## HfMg15 (#187)
r2SCAN results
mean Bader charge (Mg): 0.44 e
mean Bader charge (Hf): -6.65 e

## CrRu6Ga4Al (Immm), double counting: fixed, kelvin: 600
PBEsol+DMFT at 600 K with a fixed double counting results
magnetic ions' share of the states at the poorer edge of the gap by DMFT, taken as 0 if there is no gap or a wide band sets it: 0.00 %

## RbMg4Sb2As (P4/mmm)
HSE06 results
calculated band gap: 1.35 eV

## Be22W (#227), (110)-oriented surface, half a plane of Be termination above 2 Be and 5 Be
r2SCAN results
tensile surface stress averaged over directions: 1.8 N/m